Calculated properties

[HSE06] ordered Sr0.75Ca0.25Br2 (I4/mmm), uniaxially strained by -1.5% along [001]: mean ε_trans = 0.265 %
[r2SCAN] scandium sulfide (Sc2S) (P-3m1), uniaxially strained by +1.2% along [1-100]: mean ε_trans = -0.307 %
[r2SCAN] Ba3Sc2Cu2O5S2 (I4/mmm), uniaxially strained by -1.5% along [001]: mean ε_trans = 0.365 %
[r2SCAN] Nb2CoCu intermetallic (I4/mmm), uniaxially strained by -3% along [110]: mean ε_trans = 0.828 %
[r2SCAN] 10H-silicon carbide (P3m1), uniaxially strained by -1% along [0001]: mean ε_trans = 0.085 %